r2SCAN+rVV10 predicts that SbTeSe (C2/m, monoclinic) has a lowest antisite pair formation energy of 0.87 eV.

r2SCAN+rVV10 predicts that RbNbTe2 (P63/mmc) (elements: metals) has a lowest antisite pair formation energy of 3.39 eV.

r2SCAN predicts that RbAgHfSeS₂ (P2₁/m, monoclinic) (elements: metals) (remark: another defect is cheaper) has a lowest antisite pair formation energy of 1.54 eV.

r2SCAN gives Hf₂Mn₃Ge (P6₃/mmc, hexagonal) a lowest antisite pair formation energy of 0.84 eV.